Crystal  Symmetry  Case  Method  Result
hexagonal GaN (10-10)/SrO2 (001)  -  -  r²SCAN+rVV10  work of separation W_sep 0.819 J m⁻²; shortest interatomic distance across the interface 1.98 Å; interface dipole (ID) 1.61 eV
zirconium trisulfide (ZrS3)  P2_1/m  temp. 300 K  r²SCAN+rVV10  phonon thermal conductivity 12 W/m·K; lattice thermal conductivity κ_pure of isotopically pure material 12 W/m·K; phonon thermal conductivity κ_ph in grains of size 100 nm 6.8 W/m·K; phononic thermal diffusivity 7.0 mm²/s; C_V 1.75 MJ/(m³ K); anharmonic linewidth/frequency (heat-capacity-weighted, %) 1.1
Ba2AuInO4  P4/mmm  electrons  HSE06+SOC  Seebeck coefficient α for a doping density of 1e+18/cm³ at 300 K -550 uV/K; Seebeck coefficient α for a doping density of 1e+19/cm³ at 300 K -354 uV/K; Seebeck coefficient α for a doping density of 1e+20/cm³ at 300 K -172 uV/K; Seebeck coefficient α for a doping density of 1e+21/cm³ at 300 K -49 uV/K
Ca4GaSn3  Pmm2  -  r2SCAN  K_0 42 GPa